Computed values

Co3Cu2 [R-3m, No. 166] was studied in PBEsol+DMFT, where its coefficient of the T-linear term in the electronic heat capacity equals 68.10 mJ/(mol K²).
Within PBEsol+DMFT, TiW7O16 [P1, No. 1] is found to have a coefficient of the T-linear term in the electronic heat capacity of 21.79 mJ/(mol K²).
Within PBEsol+DMFT, Rh [Fm-3m] (-2% biaxial strain in the (110) plane) is found to have a coefficient of the T-linear term in the electronic heat capacity of 3.544 mJ/(mol K²). Experiment gives unstrained Rh (fcc, Fm-3m) a Sommerfeld coefficient of 4.9 mJ/(mol K²).
Within PBEsol+DMFT, CoAuCuSn3 [P-3m1, No. 164] is found to have a coefficient of the T-linear term in the electronic heat capacity of 7.896 mJ/(mol K²).